{"formula": "Bi4Te3", "sg": "R-3m", "xc": "r2SCAN+rVV10", "unit cell volume (hexagonal axes, Z = 6) [Å³]": 1473}
{"formula": "TaRu3AlZn", "sg": "I4/mmm", "xc": "r2SCAN+SOC", "unit cell volume [Å³]": 340.5, "number of formula units Z": 4}
{"formula": "AsCl2F", "sg": "P2_1/m", "xc": "r2SCAN+D4", "unit cell volume (8 atoms) [Å³]": 210.2}
{"formula": "Mo4V", "sg": "I4/m", "xc": "DFT-r2SCAN", "unit cell volume (10 atoms) [Å³]": 151.9, "volume per atom [Å³]": 15.19}
{"formula": "UAsS", "sg": "P4/nmm", "xc": "DFT-r2SCAN", "unit cell volume (Z = 2) [Å³]": 128.6}
{"formula": "Ba2Hf7O16", "sg": "R-3", "xc": "DFT-r2SCAN", "unit cell volume (hexagonal axes, 75 atoms) [Å³]": 969.8}
{"formula": "W2S3Se", "sg": "P3m1", "xc": "vdW-DF-C09", "unit cell volume (12 atoms) [Å³]": 217.0, "volume per atom [Å³]": 18.08}
{"formula": "ZnPd2Cu", "sg": "Fm-3m", "xc": "CHGNet 0.3.0 (machine-learned potential)", "unit cell volume [Å³]": 225.7, "number of atoms in the cell": 16}
{"formula": "SrCdSb2", "sg": "P4/nmm", "xc": "DFT-PBEsol", "unit cell volume (8 atoms) [Å³]": 226.1}
{"formula": "Chevrel-phase YMo6S8", "sg": "R-3", "xc": "DFT-r2SCAN", "unit cell volume (hexagonal axes) [Å³]": 819.0, "number of formula units Z": 3}
{"formula": "Ni2GeSe", "sg": "Pmma", "xc": "r2SCAN+rVV10", "unit cell volume (Z = 2) [Å³]": 114.2, "volume per atom [Å³]": 14.27}
{"formula": "Ta5WMo4", "sg": "P4/mmm", "xc": "DFT-PBEsol", "unit cell volume [Å³]": 163.7, "number of formula units Z": 1}
{"formula": "TaNb2W", "sg": "Fm-3m", "xc": "DFT-r2SCAN", "unit cell volume [Å³]": 277.9, "number of formula units Z": 4, "volume per atom [Å³]": 17.37}
{"formula": "Sc3TiN4", "sg": "Pm-3m", "xc": "WC", "unit cell volume [Å³]": 85.28, "number of formula units Z": 1}
{"formula": "CeCuCd", "sg": "P-62m", "xc": "DFT-r2SCAN", "unit cell volume [Å³]": 202.9, "number of formula units Z": 3}
{"formula": "Cd5Sn3", "sg": "P4/mmm", "xc": "optB88-vdW", "unit cell volume [Å³]": 207.6, "number of atoms in the cell": 8}